Computed values

Crystal  Symmetry  Theory  Conventional cell volume (32 atoms) [Å³]
LiSi2P5  C2/m  r²SCAN+rVV10  649.0